cubic La₃YO₆ [Ia3̄], temperature: 300, grain: 20, mass of: Y, mass: 45.0 by Boltzmann equation in r²SCAN, with Y's mass set to 45 -> average lattice thermal conductivity at room temperature (BTE, r2SCAN) with the atomic mass of one element changed 6.19 W/m·K, largest principal value of the r2SCAN BTE lattice thermal conductivity tensor at room temperature with the mass of one element artificially altered 6.19 W/m·K, κ_lat along the lowest-conductivity axis (T = 300 K, BTE, r²SCAN, mass of one atomic species changed) 6.19 W/m·K, r2SCAN-BTE phonon thermal conductivity anisotropy factor (highest/lowest direction) at room temperature after changing the atomic mass of one element 1.00, orientationally averaged lattice thermal conductivity κ_l at room temperature with monoisotopic elements and mass substitution on one species (Peierls–Boltzmann equation, r2SCAN) 6.19 W/m·K, mean relative phonon linewidth at room temperature (BTE, r2SCAN, one element's mass changed) 2.07 %
orthorhombic BaIrBi₂ [Cmcm] by r²SCAN+rVV10 -> Ba 5d contribution to N(E_F) in states per eV per Ba atom 0.26, Ir 5d contribution to N(E_F) in states per eV per Ir atom 0.66, Bi 6s contribution to N(E_F) in states per eV per Bi atom 0.048, Bi 6p contribution to N(E_F) in states per eV per Bi atom 0.36